Calculated properties

Calculations on the (B$_{C}$–Ga$_{Si}$) defect complex in 4H-SiC with DFT-HSE06 (remark: shallow levels aren't counted) yield an upper limit of the stable charge-state range of 0 e and a lower limit of the stable charge-state range of -2 e.
Calculations on the (Cl$_{O}$–H$_{i}$) defect complex in sapphire (Al$_2$O$_3$) with DFT-HSE06 (remark: a lower state of Cl_O–H_i(+3) may be missing; shallow levels aren't counted) yield an upper limit of the stable charge-state range of 3 e.
Calculations on the (F$_{i}$–O$_{i}$) defect complex in zinc blende Si$_{0.5}$Ge$_{0.5}$ [F$\bar{4}$3m] (alloy with ordered site occupancy) with DFT-HSE06 (remark: shallow levels aren't counted) yield an upper limit of the stable charge-state range of 1 e and a lower limit of the stable charge-state range of -1 e.